Calculated properties

Crystal, Space group, System, Theory, Bethe-Salpeter exciton binding energy Eb of the first O 1s absorption peak [eV], Oxygen K-edge XANES linear dichroic signal [Mb]
Li₂Rb₂GeO₄, P1̄, "element: O, site: O2", BSE on r2SCAN, 1.9, 4.22